DFT results

S_i in BeZn3S4 (I-42m, no. 121) (Δμ at the growth limit of lowest defect ΔH_f) was studied in r²SCAN with HSE06 band edges, where its formation energy at the VBM for charge state +2 equals 1.66 eV, its formation energy at the VBM for charge state +1 equals 1.84 eV, its formation energy at the VBM for charge state 0 equals 2.54 eV, its formation energy at the VBM for charge state -1 equals 6.38 eV and its formation energy at the VBM for charge state -2 equals 9.43 eV.
Within r²SCAN with HSE06 band edges, Al_Ge in beta-NaFeO2-type ZnGeN2 (Δμ from equilibrium with the host's decomposition products) (remark: further charges may be stable) is found to have a formation energy at the VBM for charge state 0 of 2.24 eV and a formation energy at the VBM for charge state -1 of 2.52 eV.
Within r²SCAN with HSE06 band edges, N_O in Tm4O7BCl (P21/c, no. 14) (Wyckoff site 4e at 0.27, 0.11, 0.96, growth conditions giving the lowest defect formation energy) is found to have a formation energy at the VBM for charge state +1 of 1.23 eV, a formation energy at the VBM for charge state 0 of 2.51 eV and a formation energy at the VBM for charge state -1 of 4.93 eV.
Zn_Cu in TiMgCu2S4 (I-42m, no. 121) (Δμ at the growth limit of lowest defect ΔH_f) was studied in r²SCAN with HSE06 band edges (remark: further charges may be stable), where its formation energy at the VBM for charge state +1 equals -0.36 eV and its formation energy at the VBM for charge state 0 equals 1.27 eV.
Within r²SCAN+rVV10 with HSE06 band edges, interstitial Pr in PrErH2Cl4 (P-6m2) (in equilibrium with the phases into which the crystal would decompose) is found to have a formation energy at the VBM for charge state +2 of -4.89 eV, a formation energy at the VBM for charge state +1 of -1.39 eV, a formation energy at the VBM for charge state 0 of 2.71 eV and a formation energy at the VBM for charge state -1 of 7.77 eV.
Within r²SCAN with HSE06 band edges, S_F in Sr2NF (Fd-3m, no. 227) (Δμ at the growth limit of lowest defect ΔH_f) (remark: further charges may be stable) is found to have a formation energy at the VBM for charge state 0 of 1.64 eV and a formation energy at the VBM for charge state -1 of 2.42 eV.
Within r²SCAN with HSE06 band edges, interstitial H in Pb5ZrTi4O15 (Cmm2) (in the growth that favours it most) is found to have a formation energy at the VBM for charge state +1 of -0.75 eV and a formation energy at the VBM for charge state -1 of 4.75 eV.
Within r²SCAN with HSE06 band edges, La on Ca's site in CaAg2O4 (I41/a) (in equilibrium with the phases into which the crystal would decompose) (remark: further charges may be stable) is found to have a formation energy at the VBM for charge state +1 of -2.13 eV.
La on Hg's site in Mg3HgO4 (Cmmm) (in equilibrium with the phases into which the crystal would decompose) was studied in r²SCAN with HSE06 band edges (remark: further charges may be stable), where its formation energy at the VBM for charge state 0 equals 2.24 eV.
Within r²SCAN with HSE06 band edges, v_O in Ta2MgO6 (Pbcn, no. 60) (8d site (0.08, 0.12, 0.59), growth conditions most favorable to the defect) is found to have a formation energy at the VBM for charge state +2 of -5.76 eV, a formation energy at the VBM for charge state +1 of -1.81 eV, a formation energy at the VBM for charge state 0 of 2.61 eV, a formation energy at the VBM for charge state -1 of 7.89 eV and a formation energy at the VBM for charge state -2 of 14.19 eV.
Within r²SCAN with HSE06 band edges, Al_Si in moissanite-6H (SiC) (Wyckoff position 2a at (0, 0, 0), chemical potentials most favourable to the defect) (remark: further charges may be stable) is found to have a formation energy at the VBM for charge state -1 of 2.17 eV.
Within r²SCAN with HSE06 band edges, v_Si in Cu4SiP8 (I41/a, no. 88) (Δμ at the growth limit of lowest defect ΔH_f) is found to have a formation energy at the VBM for charge state -3 of 7.01 eV and a formation energy at the VBM for charge state -4 of 8.76 eV.
V_S in TaAgS3 (Cmcm, no. 63) (8f position, fractional coordinates 0, 0.33, 0.57, synthesis conditions most favouring the defect) was studied in r²SCAN with HSE06 band edges (remark: further charges may be stable), where its formation energy at the VBM for charge state +2 equals 0.46 eV, its formation energy at the VBM for charge state +1 equals 0.74 eV and its formation energy at the VBM for charge state 0 equals 1.10 eV.
Li_Mg in Cd3Mg2TeS4 (I-4m2, no. 119) (Δμ at the growth limit of lowest defect ΔH_f) was studied in r²SCAN+rVV10 with HSE06 band edges, where its formation energy at the VBM for charge state 0 equals 0.77 eV and its formation energy at the VBM for charge state -1 equals 0.88 eV.
S on Cd's site in Cd3BeS4 (P-43m) (in the growth that favours it most) was studied in r²SCAN with HSE06 band edges (remark: further charges may be stable), where its formation energy at the VBM for charge state -2 equals 5.64 eV.
Within r²SCAN with HSE06 band edges, C_N in VBa2N3 (Cmce, no. 64) (Wyckoff site 8e at 0.25, 0.28, 0.25, growth conditions giving the lowest defect formation energy) (remark: further charges may be stable) is found to have a formation energy at the VBM for charge state 0 of 1.61 eV and a formation energy at the VBM for charge state -1 of 2.52 eV.
Within r²SCAN with HSE06 band edges, interstitial O in Sr6Al7O16F (I-42d) (in the growth that favours it most) is found to have a formation energy at the VBM for charge state +1 of 1.11 eV, a formation energy at the VBM for charge state 0 of 1.81 eV and a formation energy at the VBM for charge state -2 of 7.87 eV.
Within r²SCAN with HSE06 band edges, Li_i in BeCN2 (I-42d, no. 122) (Δμ from equilibrium with the host's decomposition products) is found to have a formation energy at the VBM for charge state +1 of -1.25 eV.
Within r²SCAN with HSE06 band edges, Ge_S in GeS2 (I-42d, no. 122) (Δμ at the growth limit of lowest defect ΔH_f) is found to have a formation energy at the VBM for charge state +2 of -1.02 eV, a formation energy at the VBM for charge state +1 of 0.51 eV, a formation energy at the VBM for charge state 0 of 1.38 eV, a formation energy at the VBM for charge state -1 of 4.01 eV and a formation energy at the VBM for charge state -2 of 6.36 eV.
Within r²SCAN+rVV10 with HSE06 band edges, Sb on Sc's site in ScSbTe3 (Pnma) (in the growth that favours it most) (remark: further charges may be stable) is found to have a formation energy at the VBM for charge state 0 of 0.09 eV.
Interstitial H in CaH2P2O7 (C2/c) (in the growth that favours it most) was studied in r²SCAN with HSE06 band edges, where its formation energy at the VBM for charge state +1 equals -2.49 eV.
Within r²SCAN with HSE06 band edges, Pb_Bi in ScBi3O6 (R-3, no. 148) (Δμ at the growth limit of lowest defect ΔH_f) is found to have a formation energy at the VBM for charge state -1 of 1.72 eV.
Within r²SCAN with HSE06 band edges, O on P's site in MgSiAsP (I212121) (in the growth that favours it most) is found to have a formation energy at the VBM for charge state +1 of 1.43 eV, a formation energy at the VBM for charge state 0 of 2.38 eV and a formation energy at the VBM for charge state -1 of 3.58 eV.
Cu_Mg in niningerite (MgS) (Δμ at the growth limit of lowest defect ΔH_f) was studied in r²SCAN with HSE06 band edges, where its formation energy at the VBM for charge state +1 equals 0.40 eV, its formation energy at the VBM for charge state 0 equals 1.00 eV and its formation energy at the VBM for charge state -1 equals 2.62 eV.
Within r²SCAN+rVV10 with HSE06 band edges, v_Dy in DyKS2 (R-3m, no. 166) (Δμ at the growth limit of lowest defect ΔH_f) (remark: further charges may be stable) is found to have a formation energy at the VBM for charge state -3 of 7.47 eV.
Within r²SCAN+rVV10 with HSE06 band edges, F_Te in Al2Te5 (C2/m, no. 12) (Wyckoff 4i, x = 0.41, y = 0, z = 0.12, growth conditions giving the defect its lowest formation energy) (remark: further charges may be stable) is found to have a formation energy at the VBM for charge state +1 of 0.70 eV, a formation energy at the VBM for charge state -1 of 2.41 eV, a formation energy at the VBM for charge state -2 of 3.40 eV and a formation energy at the VBM for charge state -3 of 4.56 eV.
Within r²SCAN with HSE06 band edges, Tm on Ag's site in Ag2O3 (Fdd2) (in equilibrium with the phases into which the crystal would decompose) is found to have a formation energy at the VBM for charge state +2 of -1.06 eV, a formation energy at the VBM for charge state +1 of -0.32 eV and a formation energy at the VBM for charge state 0 of 0.64 eV.
Within r²SCAN+rVV10 with HSE06 band edges, Al on Zn's site in MgHgZn2Se4 (I-42m) (in the growth that favours it most) is found to have a formation energy at the VBM for charge state +1 of -1.04 eV, a formation energy at the VBM for charge state 0 of 0.92 eV and a formation energy at the VBM for charge state -1 of 3.62 eV.
Ru_Al in 2H-AlN (Δμ at the growth limit of lowest defect ΔH_f) was studied in r²SCAN with HSE06 band edges, where its formation energy at the VBM for charge state -3 equals 18.36 eV.
S_Cl in matlockite-type NdOCl (Δμ at the growth limit of lowest defect ΔH_f) was studied in r²SCAN with HSE06 band edges (remark: further charges may be stable), where its formation energy at the VBM for charge state +3 equals -3.61 eV, its formation energy at the VBM for charge state +2 equals -1.77 eV, its formation energy at the VBM for charge state +1 equals -0.52 eV, its formation energy at the VBM for charge state 0 equals 1.36 eV and its formation energy at the VBM for charge state -1 equals 3.30 eV.
Within r²SCAN+rVV10 with HSE06 band edges, Sb_Ga in Ga4Sb3As (I-42m, no. 121) (Δμ at the growth limit of lowest defect ΔH_f) is found to have a formation energy at the VBM for charge state +2 of 0.90 eV, a formation energy at the VBM for charge state +1 of 1.19 eV, a formation energy at the VBM for charge state 0 of 1.82 eV, a formation energy at the VBM for charge state -1 of 2.97 eV and a formation energy at the VBM for charge state -2 of 3.90 eV.
Interstitial Au in Au2(SeO3)2(SeO4) (Cmc21) (in equilibrium with the phases into which the crystal would decompose) was studied in r²SCAN+rVV10 with HSE06 band edges (remark: further charges may be stable), where its formation energy at the VBM for charge state +3 equals -1.03 eV, its formation energy at the VBM for charge state +2 equals -1.12 eV and its formation energy at the VBM for charge state +1 equals -0.51 eV.